DFT results

DFT (r2SCAN) gives TaW4Cr [P4/mmm] a resistivity times mean free path along worst axis of 11.1 ×10⁻¹⁶ Ω m².